First-principles data

Calculations on Sc4Mg3Co (space group P4/mmm) with r2SCAN (remark: metallic, and in good metals electrons carry most of the heat) yield a ratio of bulk modulus to shear modulus of 1.65, a longitudinal speed of sound of 5.85 km/s, a transverse elastic wave velocity vt of 3.39 km/s, an average sound velocity of 3.76 km/s, a Debye temp. of 403 K and a κ_min of 0.91 W m⁻¹ K⁻¹.

Calculations on Ca3MoO6 (space group C2/m) with r2SCAN yield a ratio of bulk modulus to shear modulus of 2.34, a longitudinal speed of sound of 7.10 km/s, a transverse elastic wave velocity vt of 3.70 km/s, an average sound velocity of 4.14 km/s, a Debye temp. of 525 K and a κ_min of 1.5 W m⁻¹ K⁻¹.